Computed values

Bi6 O8 S1 (R-3, #148)
functional: DFT (r2SCAN)
total spin moment: 0.00 μB/formula unit

B1 Sc2 Si2 (Cmmm, #65)
functional: DFT (r2SCAN)
total spin moment: 0.00 μB/formula unit